Computed values

r2SCAN+rVV10 predicts that As2 Ge2 Se5 (P-3m1) has a ρ of 5.65 g/cc, a decomposition energy (negative if stable) of 98 meV/atom and an E_coh of 3.21 eV/atom.
r2SCAN meta-GGA gives Ca1 O2 Zn1 (Pnma) a ρ of 4.80 g/cc and an E_coh of 4.70 eV/atom.